Calculated properties

* tetragonal MoCo2Pt in I-4m2, #119: DFT-r2SCAN magnetic moment 2.78 μB/formula unit
* monoclinic BiZn8In7Al8O32 in C2/m, #12: r²SCANh net magnetic moment 0.00 μB/formula unit
* orthorhombic Mn2In in Cmcm, #63: DFT-HSE06 (remark: not the ground state; doubtful: it relaxed to a cell whose proportions differ from the given one's by over 8%) magnetic moment 8.38 μB per formula unit
* Ce2SeCl2F2 in R-3m: r²SCAN+rVV10 total magnetic moment 0.00 μB per formula unit
* Ca7Mg24SnO32 in Fmmm: r²SCAN0 total spin moment 0.00 μB/formula unit
* cubic K2RuBr6 in Fm-3m, #225: DFT-PBEsol (remark: another spin order may be lower) net magnetic moment per formula unit 2.00 μB
* Fe8Co4SnGe3 in P-43m: HISS (remark: another spin order may be lower) magnetic moment 30.20 μB per formula unit
* hexagonal holmium manganite in P63cm, #185: vdW-DF-cx (remark: in its own antiferromagnetic order; 4f moments left out) net magnetic moment 0.00 μB per formula unit
* monoclinic Cu2O(SO4) (copper oxysulfate) in C2/m, #12: DFT-r2SCAN net moment 1.00 μB per formula unit
* monoclinic Sr2CuGe in P21/m, #11: DFT-r2SCAN net moment 0.35 μB/formula unit
* CrMnAu2 in I-4m2: DFT-r2SCAN net moment 0.1 μB/formula unit
* cubic CaScPd2 in Fm-3m, #225: DFT-r2SCAN magnetic moment 0.00 μB per formula unit
* monoclinic Mg(BF4)2 (magnesium tetrafluoroborate) in C2/m, #12: r²SCAN+rVV10 total magnetic moment per formula unit 0.00 μB
* SrB2O3F2 in P21: DFT-HSE06 total spin moment 0.00 μB per formula unit
* orthorhombic EuTa2N4 in Cmcm, #63: DFT-r2SCAN magnetic moment 0.00 μB per formula unit
* triclinic ZnVO3 in P-1, #2: MS1 total magnetic moment 1.0 μB per formula unit
* monoclinic InSb2Se in C2/m, #12: rev-vdW-DF2 total magnetic moment per formula unit 0.00 μB
* rutile VO2 in P42/mnm: PBE+U magnetic moment 1.00 μB per formula unit
* zeta-Mn2N in Pbcn: HSE03 (remark: doubtful: it relaxed to a cell whose proportions differ from the given one's by over 8%; other calculations of this phase find no net moment) net magnetic moment per formula unit 9.00 μB
* Ge3TeSe2 in P3m1: HSEsol total spin moment per formula unit 0.00 μB
* orthorhombic HfPd5 in Cmmm, #65: DFT-r2SCAN total magnetic moment 0.00 μB per formula unit
* monoclinic HfZrGe2 in P21/m, #11: DFT-r2SCAN net magnetic moment 0.00 μB per formula unit
* Ca2CuO2Cl2 in I4/mmm: DFT-HSE06 net magnetic moment 0.00 μB per formula unit
* rhombohedral Li3CuCl6 in R3, #146: BEEF-vdW (remark: another spin order may be lower) total spin moment 2.0 μB/formula unit
* rhombohedral VReF6 in R-3, #148: r²SCAN+U net moment 0.00 μB/formula unit
* Fe7Pd9 in I4/mmm: DFT-r2SCAN (remark: not the ground state) net moment 4.43 μB per formula unit
* tetragonal Mg2PdCd2 in I4/mmm, #139: DFT-r2SCAN net magnetic moment per formula unit 0.00 μB
* monoclinic MoMnCo2B2 in P21/m, #11: DFT-r2SCAN magnetic moment per formula unit 0.00 μB
* trigonal FeCo3Ni8 in P-31m, #162: DFT (LDA) net magnetic moment 12.37 μB per formula unit
* rhombohedral NaLi5MgTe4 in R3m, #160: optB86b-vdW magnetic moment 0.00 μB per formula unit
* tetragonal GdFe4Al8 in I4/mmm, #139: DFT-r2SCAN (remark: other calculations of this phase find no net moment) total spin moment per formula unit 13.75 μB
* tetragonal Sc4CoCu3 in P4/mmm, #123: DFT-PBEsol magnetic moment 0.33 μB per formula unit